First-principles data

Within r²SCAN+rVV10, ZnMnTe2 [No. 160] is found to have an electrons per atom (filled shells, Zn 3d) of 10, a band centre from the valence band top (filled shells, Zn 3d) of -6.90 eV, an electrons per atom (filled shells, Mn 3d) of 5.4, a band centre from the valence band top (filled shells, Mn 3d) of -3.01 eV, an electrons per atom (filled shells, Te 5s) of 1.9 and a band centre from the valence band top (filled shells, Te 5s) of -11.01 eV.
Within r²SCAN+U, SrMn(PO4)2 [P-3] is found to have an electrons per atom (filled shells, Mn 3d) of 4.7, a band centre from the valence band top (filled shells, Mn 3d) of -4.22 eV, an electrons per atom (filled shells, P 3p) of 1.0, a band centre from the valence band top (filled shells, P 3p) of -4.97 eV, an electrons per atom (filled shells, O 2p) of 5.0 and a band centre from the valence band top (filled shells, O 2p) of -2.76 eV.
Within r2SCAN, LaPd2Au3 [Imm2] is found to have an electrons per atom (filled shells, La 5d) of 2.1, a band centre from the Fermi level (filled shells, La 5d) of -3.35 eV, an electrons per atom (filled shells, La 4f) of 0.2, a band centre from the Fermi level (filled shells, La 4f) of -2.65 eV, an electrons per atom (filled shells, Pd 4d) of 9.4 and a band centre from the Fermi level (filled shells, Pd 4d) of -2.67 eV.
CsCdIn2Cl5 [I4/mcm] was studied in r²SCAN+rVV10, where its electrons per atom (filled shells, In 5p) equals 0.8, its electrons per atom (filled shells, Cl 3p) equals 5.6 and its band centre from the valence band top (filled shells, Cl 3p) equals -2.86 eV.
Within r²SCAN+rVV10, Ca5Ag2Bi5 [No. 12] is found to have an electrons per atom (filled shells, Ag 4d) of 9.9, a band centre from the Fermi level (filled shells, Ag 4d) of -5.31 eV, an electrons per atom (filled shells, Bi 6s) of 1.8, a band centre from the Fermi level (filled shells, Bi 6s) of -11.01 eV, an electrons per atom (filled shells, Bi 6p) of 4.4 and a band centre from the Fermi level (filled shells, Bi 6p) of -2.40 eV.
SrCaSn [No. 11] was studied in r2SCAN, where its electrons per atom (filled shells, Sn 5s) equals 1.7, its band centre from the valence band top (filled shells, Sn 5s) equals -6.53 eV, its electrons per atom (filled shells, Sn 5p) equals 4.5 and its band centre from the valence band top (filled shells, Sn 5p) equals -1.05 eV.
Within r2SCAN, MnCo2GaC [No. 123] is found to have an electrons per atom (filled shells, Ga 4p) of 2.5, a band centre from the Fermi level (filled shells, Ga 4p) of -3.79 eV, an electrons per atom (filled shells, C 2p) of 3.5 and a band centre from the Fermi level (filled shells, C 2p) of -5.54 eV.
C18H6Br2N2O2 [No. 14] was studied in r²SCAN+rVV10, where its electrons per atom (filled shells, C 2p) equals 2.6, its band centre from the valence band top (filled shells, C 2p) equals -5.35 eV, its electrons per atom (filled shells, H 1s) equals 0.7, its band centre from the valence band top (filled shells, H 1s) equals -6.07 eV, its electrons per atom (filled shells, O 2p) equals 4.5 and its band centre from the valence band top (filled shells, O 2p) equals -4.05 eV.
Within r2SCAN, Ba3Rh4Ga4 [No. 217] is found to have an electrons per atom (filled shells, Ga 4p) of 2.3 and a band centre from the Fermi level (filled shells, Ga 4p) of -2.31 eV.
gillespite II (BaFeSi4O10) was studied in r²SCAN+U, where its electrons per atom (filled shells, Ba 5p) equals 5.9, its band centre from the valence band top (filled shells, Ba 5p) equals -11.79 eV, its electrons per atom (filled shells, Fe 3d) equals 6.1, its band centre from the valence band top (filled shells, Fe 3d) equals -3.25 eV, its electrons per atom (filled shells, Si 3p) equals 0.9 and its band centre from the valence band top (filled shells, Si 3p) equals -6.54 eV.
Within r2SCAN, BaSrTi2O6 [No. 123] is found to have an electrons per atom (filled shells, Ba 5p) of 5.9, a band centre from the valence band top (filled shells, Ba 5p) of -10.11 eV, an electrons per atom (filled shells, Ti 3d) of 2.0, a band centre from the valence band top (filled shells, Ti 3d) of -3.18 eV, an electrons per atom (filled shells, O 2p) of 5.1 and a band centre from the valence band top (filled shells, O 2p) of -2.15 eV.
CdFe2AsO4 [C2/c] was studied in r²SCAN+U, where its electrons per atom (filled shells, Cd 4d) equals 9.9, its band centre from the valence band top (filled shells, Cd 4d) equals -9.13 eV, its electrons per atom (filled shells, Fe 3d) equals 6.2, its band centre from the valence band top (filled shells, Fe 3d) equals -4.34 eV, its electrons per atom (filled shells, As 4s) equals 1.8 and its band centre from the valence band top (filled shells, As 4s) equals -9.63 eV.
Ti5NbBi2 [No. 115] was studied in r2SCAN, where its electrons per atom (filled shells, Ti 3d) equals 3.0, its band centre from the Fermi level (filled shells, Ti 3d) equals -1.40 eV, its electrons per atom (filled shells, Nb 4d) equals 4.6, its band centre from the Fermi level (filled shells, Nb 4d) equals -1.67 eV, its electrons per atom (filled shells, Bi 6s) equals 1.6 and its band centre from the Fermi level (filled shells, Bi 6s) equals -12.17 eV.
BaCoZnGa2 [No. 123] was studied in r2SCAN, where its electrons per atom (filled shells, Ba 5p) equals 5.9, its band centre from the Fermi level (filled shells, Ba 5p) equals -13.78 eV, its electrons per atom (filled shells, Co 3d) equals 8.0, its band centre from the Fermi level (filled shells, Co 3d) equals -2.08 eV, its electrons per atom (filled shells, Zn 3d) equals 10 and its band centre from the Fermi level (filled shells, Zn 3d) equals -7.32 eV.
Within r2SCAN, Ca3PtIn3Ge2 [No. 189] is found to have an electrons per atom (filled shells, Pt 5d) of 9.1, a band centre from the Fermi level (filled shells, Pt 5d) of -3.09 eV, an electrons per atom (filled shells, In 5s) of 1.2, a band centre from the Fermi level (filled shells, In 5s) of -5.78 eV, an electrons per atom (filled shells, In 5p) of 2.3 and a band centre from the Fermi level (filled shells, In 5p) of -3.01 eV.
Within r²SCAN+rVV10, C9H9BrCuN5 [No. 2] is found to have an electrons per atom (filled shells, H 1s) of 0.7, a band centre from the valence band top (filled shells, H 1s) of -6.22 eV, an electrons per atom (filled shells, Br 4p) of 5.7 and a band centre from the valence band top (filled shells, Br 4p) of -1.36 eV.
Within r2SCAN, Sc3Cu4Sn4 [No. 71] is found to have an electrons per atom (filled shells, Sn 5p) of 3.4 and a band centre from the Fermi level (filled shells, Sn 5p) of -3.04 eV.
Within r²SCAN+U, CsCeMo2O8 [No. 164] is found to have an electrons per atom (filled shells, Cs 5p) of 6.0, a band centre from the valence band top (filled shells, Cs 5p) of -8.59 eV, an electrons per atom (filled shells, Ce 5d) of 1.0, a band centre from the valence band top (filled shells, Ce 5d) of -5.43 eV, an electrons per atom (filled shells, Ce 4f) of 1.2 and a band centre from the valence band top (filled shells, Ce 4f) of -0.32 eV.
TlZrS2Cl [No. 11] was studied in r²SCAN+rVV10, where its electrons per atom (filled shells, Cl 3p) equals 5.4 and its band centre from the valence band top (filled shells, Cl 3p) equals -2.82 eV.
Ce3PdPt2Sn3 [No. 189] was studied in r2SCAN, where its electrons per atom (filled shells, Pt 5d) equals 8.9, its band centre from the Fermi level (filled shells, Pt 5d) equals -3.67 eV, its electrons per atom (filled shells, Sn 5s) equals 1.4, its band centre from the Fermi level (filled shells, Sn 5s) equals -7.74 eV, its electrons per atom (filled shells, Sn 5p) equals 2.7 and its band centre from the Fermi level (filled shells, Sn 5p) equals -2.93 eV.
Na3Ca3AlP4 [No. 186] was studied in r2SCAN, where its electrons per atom (filled shells, Al 3p) equals 2.1, its electrons per atom (filled shells, P 3p) equals 4.7 and its band centre from the valence band top (filled shells, P 3p) equals -1.50 eV.
CaCu3V4O12 [No. 148] was studied in r²SCAN+U, where its electrons per atom (filled shells, Cu 3d) equals 9.3, its band centre from the Fermi level (filled shells, Cu 3d) equals -2.37 eV, its electrons per atom (filled shells, V 3d) equals 2.9, its band centre from the Fermi level (filled shells, V 3d) equals -3.79 eV, its electrons per atom (filled shells, O 2p) equals 5.0 and its band centre from the Fermi level (filled shells, O 2p) equals -4.23 eV.
La4P2Se [R-3m] was studied in r²SCAN+rVV10, where its electrons per atom (filled shells, Se 4p) equals 4.5 and its band centre from the Fermi level (filled shells, Se 4p) equals -4.07 eV.
C4H12Cl4N2Pt [No. 64] was studied in r²SCAN+rVV10, where its electrons per atom (filled shells, C 2p) equals 2.8, its band centre from the valence band top (filled shells, C 2p) equals -5.96 eV, its electrons per atom (filled shells, Cl 3p) equals 5.5 and its band centre from the valence band top (filled shells, Cl 3p) equals -2.49 eV.